DFT results

formula & space group & functional & gravimetric heat capacity at constant volume (298 K) [kJ/(kg K)] \\
\hline
Na2CrTi2Se6 & #2 & r2SCAN meta-GGA & 0.389 \\
Ag2MnGeS4 & #82 & r2SCAN meta-GGA & 0.387 \\
TlBiP2S6 & #4 & r2SCAN meta-GGA & 0.325 \\